First-principles data

Calculations on PtY2Si3 (P6/mmm, hexagonal) with r2SCAN meta-GGA yield a highest lattice vibrational frequency of 493 cm^-1, a mean phonon frequency of 217 cm^-1, a Debye temperature from the mean phonon frequency of 416 K, a width of the largest phonon bandgap of 45 cm^-1, a zero-point energy of 40.4 meV atom⁻¹ and a constant-volume specific heat (Cv, 298 K) of 0.293 J g⁻¹ K⁻¹.

With r2SCAN meta-GGA, we obtain for BiSn4Ba3 (I4/mcm, tetragonal) a mean imaginary dielectric constant ε₂ due to interband transitions at wavelengths of 800 to 2500 nm of 23.

With r2SCAN meta-GGA, we obtain for Mn2Ca2P2N (C2/m, monoclinic) a volume dependence of the magnetic moment, ∂ln m/∂ln V of 0.88 and a B of 70.2 GPa.

Calculations on UPaRb2S6 (Fm-3m, cubic) with r²SCAN+rVV10 yield a K0 of 68 GPa.